{"formula": "ZnBeO2", "sg": "Pna21", "case": "(110) surface", "xc": "r2SCAN", "surface energy γ [J/m^2]": 1.3}
{"formula": "LaOSe", "sg": "Cmce", "xc": "r2SCAN with spin–orbit coupling", "remark": "The undoped crystal's own electrons and holes change the coefficient by 10 μV/K or more up to 10¹⁹ per cm³ at 900 K, and the second set's often at heavier doping and lower temperature too. Those values hang on the gap, and on giving electrons and holes the same relaxation time. r2SCAN usually makes a gap too narrow. HSE06 gives these bands a gap of 1.38 eV", "Seebeck coefficient at zero doping and T = 600 K [uV/K]": -132, "Seebeck coefficient at zero doping and T = 900 K [uV/K]": -106}